Simulation summary

Calculations on BaPbSn in P3m1, #156 with r2SCAN yield an energy separation between the two highest valence bands of 0.88 eV.
Calculations on monoclinic zinc diphosphide with r2SCAN yield an energy separation between the two highest valence bands of 0.00 eV.
Calculations on TlErMgBr6 in P-31c with r²SCAN+rVV10 yield an energy separation between the two highest valence bands of 0.47 eV.
Calculations on Li2RaP2 in I4/mmm with r2SCAN yield an energy separation between the two highest valence bands of 0.00 eV.
Calculations on C₉H₂₄Al₂N₂ in P2/c, #13 with r²SCAN+rVV10 yield an energy separation between the two highest valence bands of 0.00 eV.
Calculations on Fr₂LiGaF₆ in P3̄m1, #164 with r2SCAN yield an energy separation between the two highest valence bands of 0.00 eV.
With r²SCAN+rVV10, we obtain for Sr(H₂PO₄)₂ in P1, #1 an energy separation between the two highest valence bands of 0.02 eV.
With r²SCAN+rVV10, we obtain for C₁₄H₁₂N₂O₂ in P2₁/c, #14 an energy separation between the two highest valence bands of 0.00 eV.
With r2SCAN, we obtain for Nd₂Ta₂O₇Cl₂ in C2/m, #12 an energy separation between the two highest valence bands of 0.12 eV.
Calculations on CsNaPbS₂ in C2/m, #12 with r²SCAN+rVV10 yield an energy separation between the two highest valence bands of 0.00 eV.
Calculations on Pm₅SmN₆ in C2/m, #12 with r2SCAN yield an energy separation between the two highest valence bands of 0.00 eV.
Calculations on NaTlBeCl₄ in P2₁/m, #11 with r²SCAN+rVV10 yield an energy separation between the two highest valence bands of 0.00 eV.
Calculations on Li₇SbO₆ in R3, #146 with r2SCAN yield an energy separation between the two highest valence bands of 0.00 eV.
With r2SCAN, we obtain for K2(NO2)(NO3) in P1 an energy separation between the two highest valence bands of 0.97 eV.
With r2SCAN, we obtain for Cs₂NaAlH₆ in Fm3̄m, #225 an energy separation between the two highest valence bands of 0.64 eV.
Calculations on Sr₈As₅H in I4̄, #82 with r²SCAN+rVV10 yield an energy separation between the two highest valence bands of 0.00 eV.